r2SCAN gives Ba5B4O10F2 in C2/c an electronic permittivity of 2.93, a lowest optical vibration at Γ of 47 cm⁻¹, a highest vibration at Γ, with the longitudinal shift of 1430 cm⁻¹, a lowest polar vibration of 56 cm⁻¹ and a static birefringence of 0.85.